DFT results

PBEsol predicts that TiNbRu2 (Fm-3m) has a cell volume V (16 atoms) of 236.9 Å³. PET-MAD-S 1.6 (machine-learned potential) predicts that B7N3As2Sb2 (R3m) has a cell volume V (hexagonal axes, 42 atoms) of 490.5 Å³.